Calculated properties

We ran HSE06 with spin–orbit coupling on holes in Ba4Si2Te5Se3 (P1) and found that its maximum power factor divided by relaxation time at 300 K is 3.8 ×10¹⁰ W/(m K² s), its maximum power factor divided by relaxation time at 600 K is 10 ×10¹⁰ W/(m K² s) and its maximum power factor divided by relaxation time at 900 K is 15 ×10¹⁰ W/(m K² s). We ran HSE06 with spin–orbit coupling on hole carriers in monoclinic Ba₆TeSe₃S₂ (C2/m, monoclinic) and found that its maximum power factor divided by relaxation time at 300 K is 4.8 ×10¹⁰ W/(m K² s), its maximum power factor divided by relaxation time at 600 K is 10 ×10¹⁰ W/(m K² s) and its maximum power factor divided by relaxation time at 900 K is 17 ×10¹⁰ W/(m K² s). When holes in Zn2SnSiP4 (I-4) is calculated with r²SCAN with spin–orbit coupling, the maximum power factor divided by relaxation time at 300 K is 19 ×10¹⁰ W/(m K² s), the maximum power factor divided by relaxation time at 600 K is 51 ×10¹⁰ W/(m K² s) and the maximum power factor divided by relaxation time at 900 K is 86 ×10¹⁰ W/(m K² s). When CB electrons in monoclinic FeAs₄ (C2/m, monoclinic) is calculated with r²SCAN with spin–orbit coupling (remark: The undoped crystal's own electrons and holes change the coefficient by 10 μV/K or more up to 10¹⁸ per cm³ at 300 K, up to 10¹⁹ at 600 K and up to 10²⁰ at 900 K, and the second set's often at heavier doping and lower temperature too. Those values, of which some even have their sign reversed, hang on the gap, and on giving electrons and holes the same relaxation time. r2SCAN usually makes a gap too narrow. HSE06 gives these bands a gap of 0.66 eV), the peak relaxation-time-normalized power factor at 300 K with S at least 100 μV K⁻¹ in absolute value is 22 ×10¹⁰ W/(m K² s). We ran HSE06 with spin–orbit coupling on hole carriers in cubic VRuAs (F4̄3m, cubic) and found that its maximum power factor divided by relaxation time at 300 K is 27 ×10¹⁰ W/(m K² s), its maximum power factor divided by relaxation time at 600 K is 72 ×10¹⁰ W/(m K² s) and its maximum power factor divided by relaxation time at 900 K is 120 ×10¹⁰ W/(m K² s). We ran r²SCAN with spin–orbit coupling on hole carriers in cubic ordered In₀.₂₅Al₀.₇₅Sb (P4̄3m, cubic) (remark: The undoped crystal's own electrons and holes change the coefficient by 10 μV/K or more up to 10¹⁸ per cm³ at 900 K, and the second set's often at heavier doping and lower temperature too. Those values hang on the gap, and on giving electrons and holes the same relaxation time. r2SCAN usually makes a gap too narrow. HSE06 gives these bands a gap of 1.27 eV) and found that its maximum power factor divided by relaxation time at 300 K is 5.6 ×10¹⁰ W/(m K² s), its maximum power factor divided by relaxation time at 600 K is 17 ×10¹⁰ W/(m K² s) and its maximum power factor divided by relaxation time at 900 K is 37 ×10¹⁰ W/(m K² s). We ran HSE06 with spin–orbit coupling on hole carriers in triclinic SrS₂O₇ (strontium disulfate) (P1̄, triclinic) (remark: The holes are so heavy that they may hop rather than move in bands, which the calculation assumes) and found that its maximum power factor divided by relaxation time at 300 K is 3.5 ×10¹⁰ W/(m K² s). When CB electrons in cubic ZnIr₂S₄ (Fd3̄m, cubic) is calculated with r²SCAN with spin–orbit coupling (remark: The undoped crystal's own electrons and holes change the coefficient by 10 μV/K or more up to 10¹⁸ per cm³ at 900 K, and the second set's often at heavier doping and lower temperature too. Those values hang on the gap, and on giving electrons and holes the same relaxation time. r2SCAN usually makes a gap too narrow. HSE06 gives these bands a gap of 2.13 eV), the peak relaxation-time-normalized power factor at 300 K with S at least 100 μV K⁻¹ in absolute value is 29 ×10¹⁰ W/(m K² s). We ran r²SCAN with spin–orbit coupling on hole carriers in orthorhombic MoO₂F₂ (molybdenum difluoride dioxide) (Cmcm, orthorhombic) and found that its maximum power factor divided by relaxation time at 300 K is 15 ×10¹⁰ W/(m K² s), its maximum power factor divided by relaxation time at 600 K is 29 ×10¹⁰ W/(m K² s) and its maximum power factor divided by relaxation time at 900 K is 42 ×10¹⁰ W/(m K² s). When hole carriers in monoclinic Ba₂BiTaO₆ (C2/m, monoclinic) is calculated with HSE06 with spin–orbit coupling, the maximum power factor divided by relaxation time at 300 K is 9.9 ×10¹⁰ W/(m K² s), the maximum power factor divided by relaxation time at 600 K is 29 ×10¹⁰ W/(m K² s) and the maximum power factor divided by relaxation time at 900 K is 53 ×10¹⁰ W/(m K² s). When CB electrons in monoclinic K₂Mg(NH₂)₄ (P2₁/c, monoclinic) is calculated with HSE06 with spin–orbit coupling, the maximum power factor divided by relaxation time at 300 K is 2.8 ×10¹⁰ W/(m K² s), the maximum power factor divided by relaxation time at 600 K is 8.0 ×10¹⁰ W/(m K² s) and the maximum power factor divided by relaxation time at 900 K is 14 ×10¹⁰ W/(m K² s). When electrons in BiAl2Se4 (P4/nnc) is calculated with HSE06 with spin–orbit coupling, the maximum power factor divided by relaxation time at 300 K is 7.1 ×10¹⁰ W/(m K² s), the maximum power factor divided by relaxation time at 600 K is 8.1 ×10¹⁰ W/(m K² s) and the maximum power factor divided by relaxation time at 900 K is 6.9 ×10¹⁰ W/(m K² s). When CB electrons in monoclinic CsAuSe₃ (C2/c, monoclinic) is calculated with r²SCAN with spin–orbit coupling, the peak relaxation-time-normalized power factor at 300 K with S at least 100 μV K⁻¹ in absolute value is 2.9 ×10¹⁰ W/(m K² s). We ran r²SCAN with spin–orbit coupling on CB electrons in triclinic RuSi₄P₄ (P1, triclinic) and found that its maximum power factor divided by relaxation time at 300 K is 14 ×10¹⁰ W/(m K² s), its maximum power factor divided by relaxation time at 600 K is 40 ×10¹⁰ W/(m K² s) and its maximum power factor divided by relaxation time at 900 K is 66 ×10¹⁰ W/(m K² s). When electrons in InAlTe2 (I4/mcm) is calculated with r²SCAN with spin–orbit coupling (remark: The undoped crystal's own electrons and holes change the coefficient by 10 μV/K or more up to 10¹⁹ per cm³ at 300 K, up to 10¹⁹ at 600 K and up to 10²⁰ at 900 K, and the second set's often at heavier doping and lower temperature too. Those values, of which some even have their sign reversed, hang on the gap, and on giving electrons and holes the same relaxation time. r2SCAN usually makes a gap too narrow. HSE06 gives these bands a gap of 0.18 eV), the peak relaxation-time-normalized power factor at 300 K with S at least 100 μV K⁻¹ in absolute value is 3.0 ×10¹⁰ W/(m K² s) and the peak relaxation-time-normalized power factor at 600 K with S at least 100 μV K⁻¹ in absolute value is 12 ×10¹⁰ W/(m K² s). When hole carriers in trigonal TlPt₂S₃ (P3̄m1, trigonal) is calculated with r²SCAN with spin–orbit coupling (remark: The undoped crystal's own electrons and holes change the coefficient by 10 μV/K or more up to 10¹⁹ per cm³ at 900 K, and the second set's often at heavier doping and lower temperature too. Those values hang on the gap, and on giving electrons and holes the same relaxation time. r2SCAN usually makes a gap too narrow. HSE06 gives these bands a gap of 1.51 eV), the maximum power factor divided by relaxation time at 300 K is 21 ×10¹⁰ W/(m K² s), the maximum power factor divided by relaxation time at 600 K is 36 ×10¹⁰ W/(m K² s) and the maximum power factor divided by relaxation time at 900 K is 39 ×10¹⁰ W/(m K² s). When electrons in Ba3SrNb2O9 (P-3m1) is calculated with HSE06 with spin–orbit coupling, the maximum power factor divided by relaxation time at 300 K is 32 ×10¹⁰ W/(m K² s), the maximum power factor divided by relaxation time at 600 K is 62 ×10¹⁰ W/(m K² s) and the maximum power factor divided by relaxation time at 900 K is 83 ×10¹⁰ W/(m K² s). When holes in Y2MgSe4 (Fd-3m) is calculated with r²SCAN with spin–orbit coupling, the maximum power factor divided by relaxation time at 300 K is 7.0 ×10¹⁰ W/(m K² s), the maximum power factor divided by relaxation time at 600 K is 18 ×10¹⁰ W/(m K² s) and the maximum power factor divided by relaxation time at 900 K is 28 ×10¹⁰ W/(m K² s). We ran HSE06 with spin–orbit coupling on CB electrons in orthorhombic K₂AgP (Cmcm, orthorhombic) and found that its peak relaxation-time-normalized power factor at 300 K with S at least 100 μV K⁻¹ in absolute value is 3.6 ×10¹⁰ W/(m K² s), its peak relaxation-time-normalized power factor at 600 K with S at least 100 μV K⁻¹ in absolute value is 11 ×10¹⁰ W/(m K² s) and its peak relaxation-time-normalized power factor at 900 K with S at least 100 μV K⁻¹ in absolute value is 26 ×10¹⁰ W/(m K² s). We ran HSE06 with spin–orbit coupling on CB electrons in rhombohedral KLi₆BiO₆ (R3̄m, rhombohedral) and found that its maximum power factor divided by relaxation time at 300 K is 2.9 ×10¹⁰ W/(m K² s), its maximum power factor divided by relaxation time at 600 K is 7.9 ×10¹⁰ W/(m K² s) and its maximum power factor divided by relaxation time at 900 K is 14 ×10¹⁰ W/(m K² s). When electrons in Mg2HgTe3 (Cc) is calculated with HSE06 with spin–orbit coupling, the peak relaxation-time-normalized power factor at 300 K with S at least 100 μV K⁻¹ in absolute value is 1.6 ×10¹⁰ W/(m K² s), the peak relaxation-time-normalized power factor at 600 K with S at least 100 μV K⁻¹ in absolute value is 4.2 ×10¹⁰ W/(m K² s) and the peak relaxation-time-normalized power factor at 900 K with S at least 100 μV K⁻¹ in absolute value is 16 ×10¹⁰ W/(m K² s). When CB electrons in rhombohedral Mg₃In₂S₆ (R3, rhombohedral) is calculated with HSE06 with spin–orbit coupling, the maximum power factor divided by relaxation time at 300 K is 2.1 ×10¹⁰ W/(m K² s), the maximum power factor divided by relaxation time at 600 K is 5.8 ×10¹⁰ W/(m K² s) and the maximum power factor divided by relaxation time at 900 K is 10 ×10¹⁰ W/(m K² s). When CB electrons in antiperovskite Yb₃PbO is calculated with r²SCAN with spin–orbit coupling (remark: The undoped crystal's own electrons and holes change the coefficient by 10 μV/K or more up to 10²¹ per cm³ at 300 K, up to 10²¹ at 600 K and up to 10²¹ at 900 K, and the second set's often at heavier doping and lower temperature too. Those values hang on the overlap, and on giving electrons and holes the same relaxation time. r2SCAN can close a real gap), the maximum power factor divided by relaxation time at 300 K is 9.7 ×10¹⁰ W/(m K² s), the maximum power factor divided by relaxation time at 600 K is 32 ×10¹⁰ W/(m K² s) and the maximum power factor divided by relaxation time at 900 K is 74 ×10¹⁰ W/(m K² s). We ran HSE06 with spin–orbit coupling on hole carriers in orthorhombic Hg(NH₂)Cl (mercuric amidochloride) (Pmma, orthorhombic) and found that its maximum power factor divided by relaxation time at 300 K is 14 ×10¹⁰ W/(m K² s), its maximum power factor divided by relaxation time at 600 K is 32 ×10¹⁰ W/(m K² s) and its maximum power factor divided by relaxation time at 900 K is 48 ×10¹⁰ W/(m K² s).